Computed values

1. PbSb2Te4 in R-3m, start: HSE06: G₀W₀@HSE06 with spin-orbit coupling margin of the class by G0W0 0.21 eV, inversion energy by G0W0 (negative if inverted) -0.21 eV